MACE-MPA-0 (machine-learned potential) run on tetragonal Cd4O2SeS in I-4 finished: V/N = 21.6 Å^3/atom
r2SCAN meta-GGA run on tetragonal AuMn3Ti4 in P4/mmm finished: real part of the dielectric function at 633 nm = 5.5, imaginary relative permittivity (2nk) at 633 nm = 23
r2SCAN meta-GGA run on cubic Fe4WTa in F-43m finished: plasma energy ħω_p = 3.22 eV, r.m.s. Fermi speed = 3.32 ×10⁵ m/s, product of resistivity and mean free path = 16.4 ×10⁻¹⁶ Ω m², spin polarization of the current = -47 %
r2SCAN meta-GGA run on orthorhombic CuO5Se in P212121 finished: elastic constant C44 = 21.3 GPa, elastic constant C55 = 10.1 GPa, elastic constant C66 = 9.8 GPa
HSE06 hybrid DFT run on triclinic C22H40N6NiO2 in P-1 finished: calculated Eg = 4.88 eV
r2SCAN+rVV10 run on ZnBe3Se4 in Pmn21 finished: total magnetic moment per atom = 0.00 μ_B/atom
r2SCAN+rVV10 run on monoclinic AgLi2I3 in Cc finished: [101]-direction electron mass = 0.32 m0, effective electron mass in the b direction = 0.36 m0, [10−1]-direction electron mass = 0.36 m0
MS2 run on tetragonal MnBaSb in P4/nmm (remark: not the ground state; doubtful: it includes the strain energy of another functional's geometry) finished: ΔHf = -0.47 eV atom⁻¹